Simulation summary

Within r2SCAN+rVV10, PdSe2F in C2221 is found to have a volume of the conventional unit cell of 299.6 Å³ and a number of atoms in the cell of 16. PtAu in P-6m2 was studied in HSE12s, where its volume of the conventional unit cell (Z = 1) equals 40.56 Å³ and its volume per atom equals 20.28 Å³. α-Sr3P2O8 in R-3m was studied in PBEsol, where its volume of the conventional unit cell (hexagonal axes, Z = 3) equals 492.1 Å³ and its volume per atom equals 12.62 Å³. Within HSE06, Al5NiPt4 in Cmmm is found to have a volume of the conventional unit cell (20 atoms) of 278.2 Å³ and a volume per atom of 13.91 Å³. Within r²SCAN, Ga3KRb in I4/mmm is found to have a volume of the conventional unit cell of 569.0 Å³ and a number of atoms in the cell of 20. Within r2SCAN+U, Li3FeO6 in R-3 is found to have a volume of the conventional unit cell (hexagonal axes, 30 atoms) of 309.6 Å³ and a volume per atom of 10.32 Å³. WC-type hafnium monosulfide was studied in r²SCAN, where its volume of the conventional unit cell (Z = 1) equals 34.25 Å³ and its volume per atom equals 17.12 Å³. Within r²SCAN, Ga4ZnMgO8 in F-43m is found to have a volume of the conventional unit cell (56 atoms) of 582.1 Å³ and a volume per atom of 10.40 Å³. Within r²SCAN, Sr2FeTaO6 in P4/mmm is found to have a volume of the conventional unit cell of 127.1 Å³, a number of formula units Z of 1 and a volume per atom of 12.71 Å³. PtRu3 in Pm-3m was studied in PBE, where its volume of the conventional unit cell equals 56.64 Å³, its number of formula units Z equals 1 and its volume per atom equals 14.16 Å³. Within r²SCAN, LaHTe in P-6m2 is found to have a volume of the conventional unit cell of 69.33 Å³, a number of atoms in the cell of 3 and a volume per atom of 23.11 Å³. Within r²SCAN, Sr2Cu6Sn in C2/m is found to have a volume of the conventional unit cell (18 atoms) of 333.9 Å³ and a volume per atom of 18.55 Å³. LaAsO3 in R3m was studied in r2SCAN+D3(BJ) (remark: doubtful: it relaxed to a cell whose proportions differ from the given one's by over 8%), where its volume of the conventional unit cell (hexagonal axes) equals 293.0 Å³ and its number of atoms in the cell equals 15. Within optB86b-vdW, VPb2O4 in I4/mmm is found to have a volume of the conventional unit cell of 188.4 Å³, a number of atoms in the cell of 14 and a volume per atom of 13.45 Å³. Al3Cu in R-3m was studied in PBE, where its volume of the conventional unit cell (hexagonal axes) equals 182.4 Å³ and its number of atoms in the cell equals 12. Within PBE, magnesium dibromide in P-3m1 is found to have a volume of the conventional unit cell of 94.80 Å³ and a number of formula units Z of 1. Within r²SCAN, PbY3C in Pm-3m is found to have a volume of the conventional unit cell of 118.2 Å³, a number of atoms in the cell of 5 and a volume per atom of 23.65 Å³. Within r²SCAN, Sn2ZnAgTa2TiGe in P4/nmm is found to have a volume of the conventional unit cell (16 atoms) of 294.7 Å³. Within r²SCAN, Na2MnSO4F2 in C2/c is found to have a volume of the conventional unit cell of 491.6 Å³, a number of formula units Z of 4 and a volume per atom of 12.29 Å³. Ti2GeSi3 in C2 was studied in PBEsol, where its volume of the conventional unit cell (12 atoms) equals 170.5 Å³. Within PBE+D3(BJ), In4TeSeS2 in P3m1 is found to have a volume of the conventional unit cell of 233.2 Å³ and a number of formula units Z of 1. CoIrRu in P3m1 was studied in PET-OMat-S (machine-learned potential), where its volume of the conventional unit cell (6 atoms) equals 79.17 Å³. Mg4CuAg3Sb4 in I-4c2 was studied in r2SCAN+rVV10, where its volume of the conventional unit cell (48 atoms) equals 1035 Å³. Within B1WC, TiZnLu2O6 in R-3 is found to have a volume of the conventional unit cell (hexagonal axes, Z = 3) of 342.7 Å³ and a volume per atom of 11.42 Å³. Au3P2 in P-4m2 was studied in BEEF-vdW, where its volume of the conventional unit cell equals 95.15 Å³, its number of atoms in the cell equals 5 and its volume per atom equals 19.03 Å³. TiTaSi in F-43m was studied in MS2, where its volume of the conventional unit cell (Z = 4) equals 228.9 Å³. TlMoOCl4 in C2 was studied in r2SCAN+rVV10, where its volume of the conventional unit cell equals 329.5 Å³ and its number of formula units Z equals 2. Within r2SCAN+D3(BJ)-ATM, Hg4SeS3 in Amm2 is found to have a volume of the conventional unit cell of 446.1 Å³, a number of formula units Z of 2 and a volume per atom of 27.88 Å³. Within MS0, Ba2STe in R3m is found to have a volume of the conventional unit cell (hexagonal axes) of 460.0 Å³ and a number of atoms in the cell of 12. ScNa2H5 in P4/mmm was studied in SCAN, where its volume of the conventional unit cell (8 atoms) equals 126.0 Å³. Within GFN1-xTB (tight binding), rhombohedral tungsten disulphide is found to have a volume of the conventional unit cell (hexagonal axes) of 152.5 Å³, a number of atoms in the cell of 9 and a volume per atom of 16.95 Å³. Within LDA, CuZrMg2 in P4/mmm is found to have a volume of the conventional unit cell (4 atoms) of 70.15 Å³.